Mg14NiVO16 in P4/mmm was studied in r2SCAN+U, where its theoretical VBM–CBM gap equals 1.67 eV.
Within r2SCAN, ZrIn2 in I4_1/amd is found to have a ρλ figure of merit along the worst transport axis of 33.2 ×10⁻¹⁶ Ω m².
SnGe4SSe4 in R3m was studied in WC (remark: doubtful: it includes the strain energy of another functional's geometry), where its E_f equals -0.34 eV per atom.
a-ZrO2-Al2O3-HfO2 (16.3 mol% Al2O3 and 14 mol% HfO2, balance ZrO2) was studied in r2SCAN+rVV10 (remark: a learned potential made the glass), where its density equals 5.561 g cm⁻³, its Young's modulus equals 143.656 GPa, its mean number of nearest neighbours around a cation equals 6.075, its avg. bond length equals 2.061 angstrom and its formation energy E_f equals -3.558 eV per atom.